Computed values

When rock salt TiN (space group Fm-3m) is calculated with LDA, the volume of the conventional unit cell (8 atoms) is 72.72 Å³ and the volume per atom is 9.091 Å³. When Hf2MoAu (space group P4/mmm) is calculated with r²SCAN, the unit-cell volume (Z = 1) is 74.87 Å³. We ran r²SCAN on Al8Ni4Ca (space group I4/mmm) and found that its cell volume V (Z = 2) is 370.0 Å³ and its volume per atom is 14.23 Å³. We ran r2SCAN+rVV10 on Cd12Hg5GeSe6S12 (space group Cm) and found that its conventional cell volume (72 atoms) is 1896 Å³. We ran optB88-vdW on Hf3YN4 (space group P6_3/mmc) and found that its volume of the unit cell (16 atoms) is 198.4 Å³. When TaSc (space group P4/mmm) is calculated with AM05, the volume of the conventional unit cell is 38.91 Å³ and the number of formula units Z is 1. We ran PBEsol on Ba2SeTe (space group R-3m) and found that its unit cell volume (hexagonal axes) is 461.9 Å³ and its number of formula units Z is 3. When CdSnF4 (space group Pnna) is calculated with PBEsol, the conventional cell volume is 363.1 Å³ and the number of atoms in the cell is 24.